polar orthorhombic HfO₂, interstitial C diffusion, 4+ charge state by DFT-HSE06 (remark: this method missed its lab check) -> migration energy along the [0 0 1] direction 0.86 eV
wurtzite AlN, interstitial In diffusion, 3+ charge state by RPA+ on HSE06's orbitals (remark: r2SCAN's barrier changed by +0.38 eV from the smaller supercell to the larger, so it may not be converged in the cell's size; In r2SCAN a form with the displaced host atom further from the guest, or the host further rearranged, lies up to 0.3 eV below the lowest compact form; r2SCAN's value in the smaller cell, where this and the later corrections are taken, differs from the larger cell's by 0.31 eV; this method missed its lab check) -> barrier height for (0 0 1) in-plane migration 2.01 eV
diamond-cubic Si, interstitial Zn diffusion, 2+ charge state by RPA+ on r2SCAN's orbitals -> migration barrier in all three dimensions 0.40 eV
wurtzite BeO, interstitial B diffusion, 3+ charge state by RPA+ on r2SCAN's orbitals (remark: r2SCAN's barrier changed by +0.32 eV from the smaller supercell to the larger, so it may not be converged in the cell's size; this method missed its lab check) -> migration barrier in all three dimensions 1.98 eV